Calculated properties

With a dielectric-dependent hybrid with spin–orbit coupling, we obtain for a β-(Al$_{0.75}$Ga$_{0.25}$)$_2$O$_3$/β-(Al$_{0.125}$Ga$_{0.875}$)$_2$O$_3$ heterostructure on β-Al$_{0.5}$Ga$_{1.5}$O$_3$(010) (remark: this method failed a lab check: barrier for holes) a valence band step from the second layer to the first layer of -0.166 eV.

Calculations on an AlGaN (6.25% Al)/AlGaN (25% Al) heterostructure on Al$_{0.0625}$Ga$_{0.9375}$N(0001) with HSE06 with spin–orbit coupling (remark: this method failed a lab check: barrier for holes) yield a valence band step from the second layer to the first layer of 0.139 eV.

Calculations on In0.1875Al0.8125As0.3125Sb0.6875/AlSb on GaSb(001) with HSE06 with spin–orbit coupling yield a valence band step from the second layer to the first layer of -0.064 eV, a calculated band gap of the first layer of 1.442 eV and a calculated band gap of the second layer of 1.456 eV.

Calculations on β-AlGaO3/β-Al0.75Ga1.25O3 on β-AlGaO3(010) with a dielectric-dependent hybrid with spin–orbit coupling (remark: this method failed a lab check: barrier for holes) yield a valence band step from the second layer to the first layer of -0.022 eV.

With a dielectric-dependent hybrid with spin–orbit coupling, we obtain for KNbO3/KTa0.25Nb0.75O3 on KTa0.25Nb0.75O3(001) a valence band step from the second layer to the first layer of 0.0455 eV, a calculated band gap of the first layer of 2.89 eV and a calculated band gap of the second layer of 3.02 eV.

Calculations on PbHf0.5Sn0.5O3/PbSnO3 on PbSnO3(001) with a dielectric-dependent hybrid with spin–orbit coupling yield a valence band step from the second layer to the first layer of 0.043 eV, a calculated band gap of the first layer of 3.751 eV and a calculated band gap of the second layer of 3.003 eV.

With a dielectric-dependent hybrid with spin–orbit coupling, we obtain for a LaAlO$_3$/SrTiO$_3$ heterostructure on NaTa$_{0.75}$Nb$_{0.25}$O$_3$(001) a valence band step from the second layer to the first layer of -0.166 eV, a calculated band gap of the first layer of 5.39 eV and a calculated band gap of the second layer of 3.49 eV. In experiments on the interface of SrTiO3 with LaAlO3, the valence band offset is 0.15 eV (LaAlO3's edge is the higher).

With a dielectric-dependent hybrid with spin–orbit coupling, we obtain for a β-Al$_{1.25}$In$_{0.25}$Ga$_{0.5}$O$_3$/β-AlGaO$_3$ heterostructure on β-Ga$_2$O$_3$($\bar{2}$01) (remark: this method failed a lab check: barrier for holes) a valence band step from the second layer to the first layer of 0.066 eV.

With a dielectric-dependent hybrid with spin–orbit coupling, we obtain for the AgNbO3/KNbxSb1−xO3 (x = 0.25) heterojunction, coherently strained to (001)-oriented BiAl0.75Lu0.25O3 a valence band step from the second layer to the first layer of 1.54 eV, a calculated band gap of the first layer of 2.08 eV and a calculated band gap of the second layer of 3.83 eV.

With HSE06 with spin–orbit coupling, we obtain for a CdZnO (25% Cd)/CdZnO (6.25% Cd) heterostructure on ZnO(0001) (remark: this method failed a lab check: barrier for holes) a valence band step from the second layer to the first layer of 0.0302 eV.

With a dielectric-dependent hybrid with spin–orbit coupling, we obtain for a K$_{0.5}$Ag$_{0.5}$NbO$_3$/BaTiO$_3$ heterostructure on K$_{0.5}$Ag$_{0.5}$NbO$_3$(001) a valence band step from the second layer to the first layer of 0.049 eV, a calculated band gap of the first layer of 2.731 eV and a calculated band gap of the second layer of 3.199 eV.

Calculations on a MgSSe (18.75% Se)/InAlAs (25% In) heterostructure on GaAs(110) with HSE06 with spin–orbit coupling yield a valence band step from the second layer to the first layer of -2.277 eV, a calculated band gap of the first layer of 4.115 eV and a calculated band gap of the second layer of 1.662 eV.

With a dielectric-dependent hybrid with spin–orbit coupling, we obtain for a LaScO$_3$/BiScO$_3$ heterostructure on BiScO$_3$(001) a valence band step from the second layer to the first layer of -0.870 eV, a calculated band gap of the first layer of 6.176 eV and a calculated band gap of the second layer of 3.488 eV.

With a dielectric-dependent hybrid with spin–orbit coupling, we obtain for a LaAl$_{0.25}$Ga$_{0.75}$O$_3$/BiAlO$_3$ heterostructure on BiAlO$_3$(001) a valence band step from the second layer to the first layer of -0.895 eV, a calculated band gap of the first layer of 5.270 eV and a calculated band gap of the second layer of 2.973 eV.

With a dielectric-dependent hybrid with spin–orbit coupling, we obtain for β-Al0.25Ga1.75O3/β-Al1.25In0.5Ga0.25O3 on β-Al0.25Ga1.75O3(−201) (remark: this method failed a lab check: barrier for holes) a valence band step from the second layer to the first layer of -0.144 eV.